r2SCAN+U+rVV10 gives trigonal Br6 Ir1 Mn1 (P-31m, trigonal) a calculated band-gap energy (incl. SOC) of 0.00 eV.
r2SCAN+rVV10 predicts that rhombohedral Po2 S1 Sb2 (R-3m, rhombohedral) has a calculated band-gap energy (incl. SOC) of 0.00 eV.
HSE06 gives Y6Ge3TeSe2 (C2/m) a calculated band-gap energy (incl. SOC) of 0.00 eV.
r2SCAN gives rhombohedral Au1 Co1 Te2 (R-3m, rhombohedral) a calculated band-gap energy (incl. SOC) of 0.00 eV.
r2SCAN gives hexagonal C2 Nb4 S1 Sn1 (P-6m2, hexagonal) a calculated band-gap energy (incl. SOC) of 0.00 eV.
r2SCAN predicts that orthorhombic Ge4 Ir2 La1 (Pnma, orthorhombic) has a calculated band-gap energy (incl. SOC) of 0.00 eV.
r2SCAN gives orthorhombic Au4 Ba1 Sn1 (Cmcm, orthorhombic) a calculated band-gap energy (incl. SOC) of 0.00 eV.
r2SCAN+rVV10 gives orthorhombic Ba1 Bi1 Sn1 (Immm, orthorhombic) a calculated band-gap energy (incl. SOC) of 0.00 eV.
r2SCAN predicts that monoclinic O4 Ta1 Zr1 (P2<sub>1</sub>/c, monoclinic) has a calculated band-gap energy (incl. SOC) of 0.00 eV.
HSE06 gives rhombohedral Ho3 Li4 Tb1 Te8 (R-3m, rhombohedral) (remark: 4f levels left out) a calculated band-gap energy (incl. SOC) of 1.25 eV.